Calculations on monoclinic Mg3Zn3S2Te2Se2 (Cm) with r2SCAN (remark: doubtful) yield a direction-averaged hole mass mh (harmonic mean) of 0.426 mₑ.
Calculations on Sr2SnO4 (P42/ncm) (+2.4% biaxial strain in the (001) plane) with r2SCAN (remark: doubtful) yield a direction-averaged hole mass mh (harmonic mean) of 9.251 mₑ.
With TASK, we obtain for triclinic C2H6N10O2 (P-1) (+2% biaxial (001) strain at constant perpendicular cell length) (remark: doubtful) a direction-averaged hole mass mh (harmonic mean) of 6.184 mₑ.
Calculations on ZnCdH4F8 (F222) with PBEsol (remark: doubtful: two programs disagree under PBEsol) yield a direction-averaged hole mass mh (harmonic mean) of 2.499 mₑ.
Calculations on LiAlSe2 (I-42d) with r2SCAN yield a direction-averaged hole mass mh (harmonic mean) of 0.600 mₑ.
Calculations on trigonal Sn3S2Se4 (P3m1) with OFR2 yield a direction-averaged hole mass mh (harmonic mean) of 0.625 mₑ.
Calculations on orthorhombic Li9Sb2As (Immm) with PBEsol+D3(BJ) yield a direction-averaged hole mass mh (harmonic mean) of 0.292 mₑ and an enthalpy of mixing ΔH_mix from the Fm-3m end members Li3Sb and Li3As of 5.460 meV/atom.
With r2SCAN, we obtain for tetragonal CuAl3P2Se2 (P-4m2) a direction-averaged hole mass mh (harmonic mean) of 0.669 mₑ, a Hill-averaged shear modulus GH of 39.34 GPa, a Hill Young's modulus EH of 101.6 GPa, a stiffness matrix element C11 of 146.7 GPa and a stiffness matrix element C12 of 36.29 GPa.
With WC, we obtain for tetragonal BeZnS2 (P-4m2) a direction-averaged hole mass mh (harmonic mean) of 0.435 mₑ.
With r2SCAN+D3(BJ), we obtain for C4H4Cl2 (P-1) (remark: doubtful) a direction-averaged hole mass mh (harmonic mean) of 3.880 mₑ.
Calculations on Sn3Zr2SSe9 (P3m1) (+3% uniaxial strain along [11-20], other dimensions held) with rev-vdW-DF2 (remark: doubtful: the gap is so narrow that the bands may be inverted) yield a direction-averaged hole mass mh (harmonic mean) of 0.287 mₑ.
With SCAN, we obtain for tetragonal Sr4Zr3O10 (I4/mmm) a direction-averaged hole mass mh (harmonic mean) of 1.381 mₑ.
Calculations on cubic Ba2FeH6 (Fm-3m) with PBEsol yield a direction-averaged hole mass mh (harmonic mean) of 6.338 mₑ, a Hill-averaged shear modulus GH of 21.80 GPa, a Hill Young's modulus EH of 56.59 GPa, a stiffness matrix element C11 of 87.74 GPa and a stiffness matrix element C12 of 26.17 GPa.
Calculations on corundum-type In2O3 (R-3c) (uniaxially strained by -3% along [1-100]) with PBEsol (remark: doubtful) yield a direction-averaged hole mass mh (harmonic mean) of 1.385 mₑ.
Calculations on tetragonal Ba2TlSbO6 (I4/m) with HLE17 (remark: doubtful) yield a direction-averaged hole mass mh (harmonic mean) of 1.715 mₑ.
Calculations on tetragonal Cs3ReO4 (I-42m) with rSCAN yield a direction-averaged hole mass mh (harmonic mean) of 3.698 mₑ.
With HSEsol, we obtain for monoclinic CaMnF6 (C2/m) (remark: doubtful) a direction-averaged hole mass mh (harmonic mean) of 5.581 mₑ.
With r2SCAN+rVV10, we obtain for Al4InP2Sb3 (Imm2) a direction-averaged hole mass mh (harmonic mean) of 0.231 mₑ.
Calculations on orthorhombic SrPb4S5 (Immm) with PBEsol yield a direction-averaged hole mass mh (harmonic mean) of 0.196 mₑ, a Hill-averaged shear modulus GH of 31.61 GPa, a Hill Young's modulus EH of 80.43 GPa, a Γ-point frequency of the computational cell's topmost phonon branch of 235.6 1/cm, a VRH Poisson's ratio of 0.272 and a polycrystalline longitudinal elastic wave velocity vl of 3.827 km s⁻¹.
Calculations on monoclinic C16H24Br4CuN2 (C2) with rVV10 (remark: doubtful) yield a direction-averaged hole mass mh (harmonic mean) of 4.948 mₑ.
Calculations on C10H4N2S2 (P-1) (+1% biaxial strain in the (010) plane, other dimensions held) with r2SCAN+D3(BJ) yield a direction-averaged hole mass mh (harmonic mean) of 1.941 mₑ, a strain-induced change in total energy of 0.222 meV/atom and a mean in-plane normal stress in the tension-positive convention of 0.277 GPa.
Calculations on orthorhombic LiTiNO (Pmmn) with r2SCAN-L yield a direction-averaged hole mass mh (harmonic mean) of 0.388 mₑ.
Calculations on monoclinic Cd2La2CuAgP4 (Cm) with r2SCAN yield a direction-averaged hole mass mh (harmonic mean) of 0.301 mₑ.
Calculations on hexagonal BaGe3O4 (P-62c) ((10-10) plane strained biaxially by +0.8%) with r2SCAN yield a direction-averaged hole mass mh (harmonic mean) of 0.841 mₑ, a strain-induced change in total energy of 0.606 meV/atom and a mean in-plane normal stress in the tension-positive convention of 0.855 GPa.
With MGGAC, we obtain for a sheet of CdI2-type CaI2 (P-3m1) (1L) a direction-averaged hole mass mh (harmonic mean) of 0.673 mₑ.
With r2SCAN+rVV10, we obtain for AlGeTe3 (P-31m) a direction-averaged hole mass mh (harmonic mean) of 0.318 mₑ.
With PBEsol, we obtain for orthorhombic Cs2Y2MgCdSe6 (Amm2) a direction-averaged hole mass mh (harmonic mean) of 0.538 mₑ, a Hill-averaged shear modulus GH of 15.29 GPa, a Hill Young's modulus EH of 37.95 GPa, a VRH Poisson's ratio of 0.241 and a polycrystalline longitudinal elastic wave velocity vl of 3.062 km s⁻¹.
Calculations on rhombohedral NaLi2Au3C6 (R32) with PBEsol yield a direction-averaged hole mass mh (harmonic mean) of 1.153 mₑ, a Hill-averaged shear modulus GH of 20.36 GPa, a Hill Young's modulus EH of 52.07 GPa, a Γ-point frequency of the computational cell's topmost phonon branch of 1992 1/cm, an enthalpy of mixing ΔH_mix from the P-6m2 end members LiAuC2 and NaAuC2 of 1.236 meV/atom and a VRH Poisson's ratio of 0.279.
With MGGAC, we obtain for cubic Cd6TiO8 (Fm-3m) (2 GPa) a direction-averaged hole mass mh (harmonic mean) of 0.891 mₑ.
Calculations on orthorhombic KCd2InTe2Se2 (Fmm2) with LDA yield a direction-averaged hole mass mh (harmonic mean) of 0.302 mₑ.
Calculations on monoclinic CdAl4SbAs3Se (Pm) with PBEsol yield a direction-averaged hole mass mh (harmonic mean) of 0.267 mₑ.
With r2SCAN, we obtain for orthorhombic BaCaCdSb2 (Cmc21) a direction-averaged hole mass mh (harmonic mean) of 0.246 mₑ.